Computed values

crystal	space group	system	functional	remark	result	experimental value
In₂Be₃O₄	I4̄m2, no. 119	-	DFT-r2SCAN	-	volume 11.2 Å³/atom	-
Th₃PN₆	Cmc2₁, no. 36	-	DFT-HSE06	-	calculated gap of one spin 3.68 eV	-
NaCdAsO4	Pnma	-	DFT-r2SCAN	-	mean electron effective mass 0.37 m_e	-
ScCuTe₂	C2/m, no. 12	-	r2SCAN+rVV10 shifted to the HSE06 gap	-	refractive index at 589 nm (at 49° from c) 3.52; refractive index at 589 nm (at 22° from a) 4.30; refractive index at 589 nm (along b) 4.40	-
Ir₂FeCr	Pmmm, no. 47	(001)-plane biaxial strain: +3%, cell clamped out of plane	DFT-PBEsol	doubtful	net magnetic moment 0.50 μB/atom	-
barium tetragermanate	P321, no. 150	-	DFT-r2SCAN	-	density 5.10 g/cm³; energy above competing phases -35 meV/atom; cohesive energy 5.18 eV/atom	BaGe4O9 (hexagonal): density 5.09 g/cm³
monoclinic zirconia	-	interstitial Fe atom	r2SCAN with HSE06 band edges	further charges may be stable	zero phonon line (electron capture at charge +3) 3.04 eV; relaxation energy (electron capture at charge +3) 0.82 eV; mean phonon energy (electron capture at charge +3) 69 meV; lower bound on the Huang Rhys factor (electron capture at charge +3) 11.9; emission peak if radiative (electron capture at charge +3) 2.22 eV	-
Hg₄CdS₂Se₃	Imm2, no. 44	-	Stillinger-Weber (force field)	-	bulk modulus 58 GPa	-
Ni₆LiSi₆	P6/mmm, no. 191	-	DFT-r2SCAN	-	nearest neighbours (Ni–Si) 2.33 Å; nearest neighbours (Si–Si) 2.36 Å; nearest neighbours (Li–Si) 2.58 Å	-
Cu₃O₂F₂	P2₁/c, no. 14	-	r2SCAN+U+rVV10	-	largest atomic moment 0.71 μB; magnetisation 0.00 T; lead of parallel spins over the best other order -6 meV per magnetic atom	-
Ba2SrTeO6	R-3	-	DFT-r2SCAN	-	mean on site force constant (Ba) 84 N/m; mean on site force constant (Sr) 174 N/m; mean on site force constant (Te) 738 N/m; mean on site force constant (O) 184 N/m	-
Sb(0001) (R3̄m) on a La₂Zr₂O₇(110) (Fd3̄m) substrate	-	-	r2SCAN+rVV10	this method failed a lab check: work of separation	work of separation 0.279 J/m²	-
TcTlLiF₆	P3̄1c, no. 163	-	DFT-r2SCAN	-	largest spin moment within a sphere 1.74 μB	-
calcium nitride	C2/m, no. 12	-	DFT-r2SCAN	-	energy above hull 39 meV/atom; cohesive energy 4.08 eV/atom; density 2.88 g/cm³	Ca3N2 (Ia-3): density 2.63 g/cm³ (288 to 298 K)
LaOSe	I4₁/acd, no. 142	(001)-oriented surface	DFT-r2SCAN	-	surface ionization energy 4.95 eV	-
CrS	C2/c	-	DFT-r2SCAN	-	spin polarisation of a current along its best direction 0.00 %; largest altermagnetic splitting 0.00 eV; mean altermagnetic splitting 0.000 eV; lead of the best altermagnetic order over the best other -114.5 meV per magnetic atom	-
Cu₂Ni	Cmcm, no. 63	-	EAM (force field)	-	highest zone-centre vibration of the computed cell 275.0 cm⁻¹	-
MoPbKF₆	P3̄1c, no. 163	-	r2SCAN+U	-	formation energy -2.76 eV/atom	-
NbZnF₆	P312, no. 149	pressure: 20 GPa	SevenNet-l3i5 (machine-learned potential)	-	volume 11.0 Å³/atom	-
CoMn₃As₄	P2/m, no. 10	-	r2SCAN+SOC	-	magnetic anisotropy energy 0.068 meV per magnetic atom; magnetic anisotropy field 0.79 T; magnetic hardness parameter 0.62; bound on the energy product 217 kJ/m³; spin magnetisation 1.04 T	-
PbZr3O8	I-42m	-	DFT-r2SCAN	-	rms displacement along one axis at 0 K (Pb) 0.030 Å; rms displacement along one axis at 0 K (Zr) 0.034 Å; rms displacement along one axis at 0 K (O) 0.058 Å	-
Sn₂Nb₃ScC₂	P3m1, no. 156	-	DFT-r2SCAN	-	interband ε2 (3 eV) 15; interband ε2 (5 eV) 12	-
CoCr4Te8	P-3m1	-	DFT-r2SCAN	-	self-consistent anisotropy field in r2SCAN 2.5 T; self-consistent magnetic hardness κ in r2SCAN 1.74; self-consistent bound on the energy product in r2SCAN 34 kJ/m³; magnetisation μ0M in r2SCAN 0.41 T	-
Ru₂BaAsP	I4mm, no. 107	-	DFT-r2SCAN	metallic, and in good metals electrons carry most of the heat	electronic thermal conductivity by Wiedemann Franz at 300 K 27 W/(m K); bulk over shear modulus 1.95; longitudinal sound speed 4.64 km/s; transverse sound speed 2.56 km/s; mean sound speed 2.85 km/s; Debye temperature 309 K; minimum lattice thermal conductivity 0.72 W/(m K)	-
VSnMnF₆	P3̄1c, no. 163	(101̄0)-oriented surface, terminated by Mn (out of MnV) over a half layer of F, a half layer of F, V (out of MnV) and Sn₂F₄, from the bulk band edges	DFT-HSE06	-	surface ionization energy 4.98 eV	-
chalcopyrite cadmium tin phosphide	I4̄2d, no. 122	Cd-on-Sn antisite defect	r2SCAN+rVV10 with HSE06 band edges	-	transition level above valence band (0/-1) 0.07 eV; transition level below conduction band (0/-1) 1.13 eV; transition level above valence band (-1/-2) 0.39 eV; transition level below conduction band (-1/-2) 0.81 eV	-
ordered HgS₀.₇₅Se₀.₂₅	I4/mmm, no. 139	keeping the Cd₄S₃Se lattice	DFT-PBEsol	-	lowest optical phonon at the zone centre (negative if imaginary) 42.69 cm⁻¹	-
U₂O₂Cl₄F	Cmmm, no. 65	-	r2SCAN+U	-	site moments (Cl) 0.00 μB	-
MnCo2Ga3	P4/mmm	-	r2SCAN, harmonic	-	top of the phonon spectrum by r2SCAN 284 cm⁻¹; lowest phonon among the waves that double the cell (negative if imaginary) by r2SCAN 54 cm⁻¹; ratio of the lowest phonon gap's upper edge to its lower (1 if there is no gap) by r2SCAN 1; harmonic heat capacity per volume at 298 K by r2SCAN 3.116 MJ/(m³·K)	-
cobalt dititanate	C2/c, no. 15	-	r2SCAN+U	-	calculated band gap 2.26 eV	-
TaScN₂	R3m, no. 160	-	DFT-r2SCAN	-	elastic constant (C11) 565 GPa; elastic constant (C12) 142 GPa; elastic constant (C13) 124 GPa; elastic constant (C33) 637 GPa; elastic constant (C44) 163 GPa; elastic constant (C14) -9.8 GPa	-
C6H7NO2	P-1	-	r2SCAN+rVV10 shifted to the HSE06 gap	-	refractive index at long wavelengths 1.72; electronic permittivity 2.95; refractive index at 589 nm 1.75; birefringence at long wavelengths 0.290; birefringence at 589 nm 0.317; Abbe number 32	-